Calculated properties

## tetragonal Cu1 Ga3 P2 Se2 (P-4m2, #115)
r2SCAN meta-GGA results
unit-cell volume: 168.1 Å³
number of atoms in the cell: 8
volume per atom: 21.01 Å³

## triclinic F6 Fe1 Ti1 (P-1, #2)
DFT (PBEsol) results
remark: not the ground state
unit-cell volume: 116.6 Å³
number of formula units Z: 1

## monoclinic Gd1 P5 (P21/m, #11)
r2SCAN meta-GGA results
unit-cell volume: 248.8 Å³
number of atoms in the cell: 12
volume per atom: 20.73 Å³

## tetragonal In3 Ta1 (I4/mmm, #139)
DFT (PBEsol) results
unit-cell volume: 162.3 Å³
number of formula units Z: 2

## 1T-SnSe2 (P-3m1)
MACE-MPA-0+D3(BJ) (machine-learned potential) results
unit-cell volume (3 atoms): 77.30 Å³

## In2Al3As5 (I-4m2)
DFT (PBEsol) results
unit-cell volume: 496.2 Å³
number of formula units Z: 2

## rhombohedral Ge3 N8 Si1 Sn2 (R3m, #160)
PET-OMat-S (machine-learned potential) results
unit-cell volume (hexagonal axes): 465.5 Å³
number of formula units Z: 3

## monoclinic Al4 Au4 La1 Sc2 Y1 (C2/m, #12)
r2SCAN meta-GGA results
unit-cell volume (Z = 2): 495.5 Å³

## tetragonal Ca1 Rh1 Sn1 (P4/nmm, #129)
HISS results
unit-cell volume (Z = 2): 138.7 Å³

## monoclinic Ga2 In3 P4 Sb1 (Cm, #8)
r2SCAN meta-GGA results
unit-cell volume (20 atoms): 502.4 Å³

## diamond-cubic Ge (Fd-3m)
r2SCAN meta-GGA results
unit-cell volume: 183.4 Å³
number of atoms in the cell: 8

## YZr4N4 (I4/m)
r2SCAN meta-GGA results
unit-cell volume (Z = 2): 252.2 Å³

## tetragonal ordered InP0.5As0.5 (P-4m2, #115)
DFT-LDA results
unit-cell volume: 105.0 Å³
number of atoms in the cell: 4
volume per atom: 26.24 Å³

## trigonal Be2 C2 Ti1 (P-3m1, #164)
r2SCAN meta-GGA results
unit-cell volume (5 atoms): 40.65 Å³

## AlCl2Br (C2/m)
DFT-LDA results
remark: doubtful: it relaxed to a cell whose proportions differ from the given one's by over 8%
unit-cell volume: 418.8 Å³
number of formula units Z: 4

## rhombohedral Ba1 Cu1 (R-3m, #166)
rev-vdW-DF2 results
unit-cell volume (hexagonal axes, 12 atoms): 412.7 Å³

## cubic Ac4 As1 P3 (Pm-3m, #221)
r2SCAN+rVV10 results
unit-cell volume: 252.8 Å³
number of formula units Z: 1

## β-zinc pyrovanadate
HSE06 hybrid DFT results
unit-cell volume (Z = 2): 277.1 Å³

## orthorhombic Al6 Re1 (Cmcm, #63)
MACE-MPA-0 (machine-learned potential) results
unit-cell volume: 450.0 Å³
number of atoms in the cell: 28

## orthorhombic Ba2 O3 Sr1 (Immm, #71)
HSE06 hybrid DFT results
unit-cell volume: 237.8 Å³
number of atoms in the cell: 12
volume per atom: 19.82 Å³

## tetragonal Co1 Cu1 Ga8 Rh6 (I4/mmm, #139)
MACE-MPA-0 (machine-learned potential) results
unit-cell volume (Z = 2): 438.5 Å³

## 3R-ZrCl2 (R3m)
r2SCAN+D3(BJ) results
unit-cell volume (hexagonal axes, Z = 3): 192.7 Å³

## Mg8InGa5 (I-4)
r2SCAN meta-GGA results
unit-cell volume: 583.2 Å³
number of formula units Z: 2

## AuCoS2 (P63/mmc)
PET-MAD-S 1.6 (machine-learned potential) results
unit-cell volume (Z = 2): 133.1 Å³